Simulation summary

Cr₂Pd₄Au₃ (C2/m, monoclinic) was studied in r²SCAN, where its Fermi-level DOS including spin-orbit effects equals 0.54 per eV per atom. Within r2SCAN+rVV10, Y6IrSb2 (P-62m) is found to have a Fermi-level DOS including spin-orbit effects of 0.50 per eV per atom. NiIr₅Ga₄ (P4/mmm, tetragonal) was studied in r²SCAN, where its Fermi-level DOS including spin-orbit effects equals 0.33 per eV per atom. Ba2Pd4AgSb3 (P-4m2) was studied in r²SCAN, where its Fermi-level DOS including spin-orbit effects equals 0.47 per eV per atom.